MPB, on r2SCAN with the gap of HSE06 predicts that CuAlSeS [I2₁2₁2₁, orthorhombic] has a smallest distance between the centers of two waveguides for 1310 nm light of 1449 nm.